Simulation summary

At the r2SCAN meta-GGA level, MgSrB12 (P4/mmm) shows a conventional cell volume of 142.2 Å³, a number of atoms in the cell of 14 and a volume per atom of 10.16 Å³. At the r²SCAN+rVV10 level, Sn2Tc5ReAs12 (Cmc21) shows a volume of the unit cell of 1371 Å³, a number of atoms in the cell of 80 and a volume per atom of 17.14 Å³. At the DFT (PBE) level, RhLaC2 (P41) shows a volume of the conventional unit cell (16 atoms) of 244.2 Å³. At the r2SCAN meta-GGA level, Si3P2 (C2/m) shows a unit-cell volume of 844.0 Å³ and a number of formula units Z of 8. At the DFT (PBEsol) level, La2PdAs (Cmcm) shows a unit cell volume (16 atoms) of 429.5 Å³. According to DFT (PBEsol), ZrSn3S8 (R-3m) has a unit cell volume (hexagonal axes) of 832.3 Å³ and a number of formula units Z of 3. According to WC, MgTiF6 (C2/m) has a volume of the unit cell of 220.2 Å³, a number of formula units Z of 2 and a volume per atom of 13.76 Å³. According to PET-OMat-S (machine-learned potential), PbHgCs2S4 (C2) has a cell volume V of 562.0 Å³ and a number of atoms in the cell of 16.